First-principles data

SiO2 (P6322) by r2SCAN+D3(BJ)-ATM → cell volume V (12 atoms) 185.3 Å³, volume per atom 15.44 Å³
YMoN₃ (Pna2₁) by r²SCAN → cell volume V (20 atoms) 243.6 Å³
Li₄TiO₄ (Cmcm) by rigid-ion Morse (force field) → cell volume V 364.7 Å³, number of atoms in the cell 36
KNiAlF₆ (Imma) by r2SCAN+rVV10 → cell volume V (Z = 4) 477.7 Å³
Ta₃V₂B₆ (Cmmm) by r²SCAN → cell volume V 217.4 Å³, number of formula units Z 2
B1 SiC by rev-vdW-DF2 → cell volume V (8 atoms) 66.76 Å³
AgVMoO5(TeO3) (P21/c) by r²SCAN → cell volume V 725.8 Å³, number of atoms in the cell 48, volume per atom 15.12 Å³
TbFe6Ga6 (Immm) by PBE → cell volume V (Z = 2) 371.0 Å³
MnTe (F4̄3m) by TM → cell volume V 248.3 Å³, number of atoms in the cell 8
Na₃Dy₄CuPd₂₄O₃₂ (R3) by r²SCAN → cell volume V (hexagonal axes, Z = 3) 2283 Å³
Sr₃Zn₂Sn₂ (Immm) by SevenNet-0 (machine-learned potential) → cell volume V 441.1 Å³, number of formula units Z 2
AcLaTl₂TeSe₃ (Pm) by SevenNet-l3i5 (machine-learned potential) → cell volume V (8 atoms) 286.7 Å³
ordered ZnS₀.₅Se₀.₅ (Cm) by PBEsol → cell volume V (16 atoms) 331.5 Å³
GaAlN₂ (P3m1) by SevenNet-l3i5 (machine-learned potential) → cell volume V 44.67 Å³, number of formula units Z 1
Sr₃Cu₃Zn (R3m) by r²SCAN → cell volume V (hexagonal axes) 588.4 Å³, number of atoms in the cell 21, volume per atom 28.02 Å³
LiMoF₆ (Fm3̄m) by PBE → cell volume V (Z = 4) 494.4 Å³
Be3In2O4 (P-4m2) by r²SCAN → cell volume V 101.2 Å³, number of formula units Z 1
Ho₅BeS₄ (I4/m) by r2SCAN+rVV10 → cell volume V (20 atoms) 412.0 Å³
Be₂Zn₅Se₂Te₅ (R3m) by PBEsol → cell volume V (hexagonal axes, Z = 3) 1039 Å³, volume per atom 24.75 Å³
PdPt₂AgO₆ (Cmmm) by SOGGA → cell volume V 228.8 Å³, number of formula units Z 2
NbWMo₂ (F4̄3m) by r²SCAN → cell volume V (Z = 4) 259.0 Å³
Hf₆GaBi₂ (P6̄2m) by PET-OMAD-S (machine-learned potential) → cell volume V 193.1 Å³, number of atoms in the cell 9
Cd₃TeS₂ (Fdd2) by r2SCAN+rVV10 → cell volume V (Z = 16) 2676 Å³
V₈Mo₃WNi₄ (I4/mmm) by HSE06 → cell volume V 415.8 Å³, number of formula units Z 2
Ti₄H₃ (I4₁/amd) by r²SCAN → cell volume V (Z = 4) 309.7 Å³, volume per atom 11.06 Å³
SrLaPt₂Si₂ (Imm2) by r²SCAN → cell volume V 268.8 Å³, number of formula units Z 2
Pb₂ZrHfO₆ (P4mm) by MACE-MPA-0 (machine-learned potential) → cell volume V 148.8 Å³, number of atoms in the cell 10, volume per atom 14.88 Å³
argyrodite Li₆PO₅Cl by r²SCAN → cell volume V (Z = 4) 550.3 Å³
TiICl2 (C2/m) by r2SCAN+rVV10 → cell volume V 450.1 Å³, number of formula units Z 4, volume per atom 28.13 Å³
HgMg₅S₄Se₂ (Cm) by PBE → cell volume V 597.2 Å³, number of formula units Z 2
Co2Fe (C2/c) by HSE06 (remark: doubtful) → cell volume V 145.7 Å³, number of atoms in the cell 12
Ti₃MoCu₂ (P4/mmm) by PET-OMat-S (machine-learned potential) → cell volume V (6 atoms) 90.25 Å³, volume per atom 15.04 Å³